DFT results

With r2SCAN+rVV10, we obtain for tetragonal Cd₂SeTe (#122) a computed band gap of 1.04 eV.

Calculations on tetragonal AlCaInSe₄ (#82) with DFT-HSE06 yield a volume of 29.9 Å³ per atom.

With DFT-r2SCAN, we obtain for the (011) surface of YAgZrS4 (Imma) (ending in half a plane of Y over Ag) a surface energy of 0.67 J/m².

Calculations on wurtzite CdS (P63mc) (+2% biaxial strain in the (10-10) plane, other dimensions held) with MACE-MPA-0 (machine-learned potential) yield an energy relative to the unstrained cell of 7.188 meV/atom and a mean in-plane stress, positive in tension of 2.103 GPa.

Calculations on orthorhombic O₁₂W₅ (#39) with DFT-HSE06 yield a computed least direct gap of 0.26 eV.

With r2SCAN+rVV10, we obtain for orthorhombic Sc₄Se₂Te (#63) a formation energy of -1.40 eV per atom.

Calculations on a Lu₃Hf/SiO₂ stack with r2SCAN with HSE06 band edges (remark: a learned potential made the glass; doubtful) yield a hole barrier of 5.916 eV.

Calculations on Snᵢ in thoreaulite (O₆SnTa₂) with r2SCAN with HSE06 band edges (remark: further charges may be stable) yield a transition level above valence band (+4/+3) of 1.42 eV, a transition level below conduction band (+4/+3) of 1.61 eV, a transition level above valence band (+3/+2) of 1.45 eV and a transition level below conduction band (+3/+2) of 1.59 eV.

Calculations on LuRuH4 (Ama2) with DFT-r2SCAN yield a unscreened plasma energy of free electrons of 3.77 eV, a least unscreened plasma energy over polarisations of 1.13 eV, a lowest plasmon of 2.14 eV, a width of clear window above plasmon of 0.00 eV, a sunlight absorbed by an opaque piece of 59 % and a daylight through a 10 nm film of 51 %.

Calculations on Ni on Ge's site in Ge3N4 (P31c) (site 6c at 0.08 0.51 0, in equilibrium with the phases into which the crystal would decompose) with r2SCAN with HSE06 band edges (remark: further charges may be stable) yield a formation energy with Fermi level in mid gap of 3.49 eV.

Calculations on tetragonal GaNi₃Zn₂ (#123) with DFT-r2SCAN yield a reflectance (450 nm) of 37 %, a reflectance (550 nm) of 53 %, a reflectance (633 nm) of 61 % and a reflectance (650 nm) of 62 %.

With DD-r2SCANH, we obtain for monoclinic magnesium acetylide (#12) a computed smallest direct gap of 5.379 eV.

Calculations on Hf4In3C2 (P-6m2) with r2SCAN, Reuss's bound at 300 K yield a Reuss bulk modulus at 300 K by r2SCAN of 118.9 GPa.

Calculations on Vac(Ag) in stannite silver zinc tin sulfide with r2SCAN with HSE06 band edges yield a transition level above valence band (+1/0) of 0.00 eV, a transition level below conduction band (+1/0) of 1.34 eV, a transition level above valence band (0/-1) of 0.10 eV and a transition level below conduction band (0/-1) of 1.24 eV.

With r2SCAN+rVV10, we obtain for trigonal Cl₆InNa₃ (#163) a bulk modulus of 23 GPa.

Calculations on tetragonal La₂MgOSc (#123) with DFT-r2SCAN (remark: metallic, and in good metals electrons carry most of the heat) yield a bulk over shear modulus of 1.64, a longitudinal sound speed of 4.56 km/s, a transverse sound speed of 2.64 km/s, a mean sound speed of 2.93 km/s, a Debye temperature of 301 K and a minimum lattice thermal conductivity of 0.65 W/(m K).

Calculations on monoclinic Hg₂Na₃O₆Pd (#12) with DFT-r2SCAN yield a volume of 12.7 Å³ per atom.

Calculations on monoclinic Cl₂H₆N₂Pb (#12) with r2SCAN shifted to the HSE06 gap + SOC yield a refractive index at 589 nm (at 45° from c) of 1.75, a refractive index at 589 nm (at 41° from a) of 1.85 and a refractive index at 589 nm (along b) of 1.87.

With HSE06+D3, we obtain for rhombohedral S₁₆TaTe₇ (#166) a net magnetic moment of 0.03 μB per atom.

Calculations on Pt (100) on top of CaTe (100) with r2SCAN+rVV10 (remark: this method failed a lab check: work of separation) yield a work of separation of 2.07 J/m².

Calculations on BaSrBiO4 (I4mm) with DFT-r2SCAN yield a volume of 17.6 Å³ per atom.

Calculations on ScZrRuRh (P4mm) with DFT-r2SCAN yield an interband ε2 (3 eV) of 13 and an interband ε2 (5 eV) of 14.

Calculations on trigonal caesium hexafluorotitanate (#164) with DFT-r2SCAN yield a mean phonon frequency (Cs) of 63 cm-1, a mean phonon frequency (Ti) of 358 cm-1 and a mean phonon frequency (F) of 269 cm-1.

Calculations on cubic AuH₃Ti₃ (#223) with PBEsol+DMFT yield a largest lasting moment of a d shell in the paramagnet of 0.206 μB and a largest instantaneous moment of a d shell of 1.646 μB.

Calculations on orthorhombic Pd₅Sn₂Y (#71) with DFT-r2SCAN yield a mean Bader charge (Y) of 1.78 e, a mean Bader charge (Pd) of -0.62 e and a mean Bader charge (Sn) of 0.66 e.

Calculations on C on O's site in YScO2(O2) (Cm) (site 2a at 0.78 0 0.66, in equilibrium with the phases into which the crystal would decompose) with r2SCAN with HSE06 band edges yield a formation energy with Fermi level in mid gap of 9.02 eV.

With DFT-PBEsol, we obtain for cubic Cu₆O₈Si (#216) a volume of 14.8 Å³ per atom.

With DFT-r2SCAN, we obtain for orthorhombic Ag₃Ga₅ (#25) a reflectance (450 nm) of 86 %, a reflectance (550 nm) of 84 %, a reflectance (633 nm) of 85 % and a reflectance (650 nm) of 86 %.

Calculations on orthorhombic Au₈HfTiZn₆ (#65) with mBEEF yield a density of states within about 0.4 eV of the Fermi level of 0.428 states/eV per atom.

With r2SCAN+rVV10, we obtain for rhombohedral palladium dioxide (#166) a layer electron affinity of 6.15 eV, a layer thickness between outermost nuclei of 1.96 Å, a layer strain when freed of 0.0 %, a layer spacing in the crystal of 4.88 Å and a shortest contact between layers of 2.92 Å.

With DFT-r2SCAN, we obtain for tetragonal Al₄InRu₅ (#123) an elastic constant C33 of 315.7 GPa, an elastic constant C44 of 128.3 GPa, a Poisson's ratio (Hill average) of 0.285, a longitudinal speed of sound in a polycrystal of 6.369 km/s, a transverse speed of sound in a polycrystal of 3.490 km/s and an elastic Debye temperature of 481.8 K.

With DFT-PBEsol, we obtain for ZnAuAg3 (Cm) (Cm order with 100% unlike pairs) a volume of 16.2 Å³ per atom.